Computed values

Pb2Cs2Cl3Br3 (space group Cm)
functional: LDA
cell volume V: 728.3 Å³
number of atoms in the cell: 20

AlAuS2 (space group Pccm)
functional: MACE-MPA-0+D3(BJ) (machine-learned potential)
cell volume V (8 atoms): 169.1 Å³

SiGe3 (space group I-42d)
functional: PBEsol
cell volume V: 352.3 Å³
number of formula units Z: 4

Na3BO3 (space group P-1)
functional: PBEsol
cell volume V (Z = 2): 166.0 Å³

Zn2AgHf (space group F-43m)
functional: PBEsol
cell volume V (Z = 4): 259.7 Å³
volume per atom: 16.23 Å³

LuBrI2 (space group P21/m)
functional: rev-vdW-DF2
cell volume V (8 atoms): 294.5 Å³

Ba2KO6I (space group Fm-3m)
functional: LDA
cell volume V: 615.7 Å³
number of formula units Z: 4

Be3MgTe4 (space group P-43m)
functional: PBEsol
cell volume V: 198.3 Å³
number of atoms in the cell: 8

Cu2AgRh (space group Pmm2)
functional: r2SCAN
cell volume V (Z = 2): 108.6 Å³

Y3MgC (space group Pm-3m)
functional: r2SCAN
cell volume V (Z = 1): 124.5 Å³

BiLi3S3 (space group R3c)
functional: MACE-MPA-0 (machine-learned potential)
cell volume V (hexagonal axes): 861.0 Å³
number of formula units Z: 6

Sb2O3 (space group Fd-3m)
functional: r²SCAN+D3(BJ)
cell volume V (80 atoms): 1352 Å³
volume per atom: 16.90 Å³

Al2GaSb3 (space group C222)
functional: LDA
cell volume V: 675.8 Å³
number of formula units Z: 4
volume per atom: 28.16 Å³

CaSr5O6 (space group C2/m)
functional: LDA
cell volume V (24 atoms): 379.2 Å³

ZrRb2ClI3Br2 (space group Cm)
functional: vdW-DF3-opt2
cell volume V: 660.3 Å³
number of atoms in the cell: 18

Zn2CaSrSi2 (space group P-3m1)
functional: r2SCAN
cell volume V: 134.3 Å³
number of formula units Z: 1